{"compound": "monoclinic Ga2TeS4", "space_group": "C2/m, No. 12", "method": "r²SCAN+D3(BJ)", "unit cell volume [Å³]": 326.8, "number of atoms in the cell": 14, "volume per atom [Å³]": 23.34}
{"compound": "rhombohedral Bi2Se3", "method": "SevenNet-l3i5+D3(BJ) (machine-learned potential)", "unit cell volume (hexagonal axes, 15 atoms) [Å³]": 423.9}
{"compound": "triclinic HfZr3S8", "space_group": "P1, No. 1", "method": "SevenNet-l3i5 (machine-learned potential)", "volume of the conventional unit cell [Å³]": 242.9, "number of formula units Z": 1}
{"compound": "trigonal BaSr2MgSi2O8", "space_group": "P-3m1, No. 164", "method": "r²SCAN+rVV10", "conventional cell volume [Å³]": 181.4, "number of atoms in the cell": 14}
{"compound": "rhombohedral RbO3Br", "space_group": "R3m, No. 160", "method": "PET-OMAD-S (machine-learned potential)", "conventional cell volume (hexagonal axes, Z = 3) [Å³]": 266.5}
{"compound": "rock-salt ScC", "space_group": "Fm-3m, No. 225", "method": "r²SCAN", "conventional cell volume [Å³]": 102.4, "number of atoms in the cell": 8, "volume per atom [Å³]": 12.80}
{"compound": "δ-Pu", "method": "r²SCAN", "conventional cell volume (4 atoms) [Å³]": 95.24}
{"compound": "trigonal ZrRuSb", "space_group": "P31m, No. 157", "method": "AM05", "unit cell volume [Å³]": 166.9, "number of formula units Z": 3}
{"compound": "orthorhombic SiS2", "space_group": "Ibam, No. 72", "method": "PBE+D3(BJ)", "conventional cell volume (12 atoms) [Å³]": 285.4}
{"compound": "Sr3RuIO9", "space_group": "R-3", "method": "r²SCAN", "unit cell volume (hexagonal axes, Z = 6) [Å³]": 1179}
{"compound": "monoclinic Ta3Zr2Fe2", "space_group": "C2/m, No. 12", "method": "r²SCAN", "unit cell volume (14 atoms) [Å³]": 243.7}
{"compound": "LiCuHgSiS4", "space_group": "I-4", "method": "PBEsol", "unit cell volume [Å³]": 310.8, "number of atoms in the cell": 16}
{"compound": "tetragonal Fe6CoPt2Ni", "space_group": "P4mm, No. 99", "method": "r²SCAN", "volume of the unit cell (10 atoms) [Å³]": 125.1}
{"compound": "Sn2GeSi", "space_group": "Cm", "method": "PBEsol", "unit cell volume (8 atoms) [Å³]": 175.1}
{"compound": "triclinic C16H12Br2CuN4", "space_group": "P-1, No. 2", "method": "r²SCAN+rVV10", "unit cell volume [Å³]": 756.0, "number of formula units Z": 2}
{"compound": "trigonal MoSeTe", "space_group": "P-3m1, No. 164", "method": "PBE+D3(BJ)", "unit cell volume [Å³]": 131.3, "number of atoms in the cell": 6}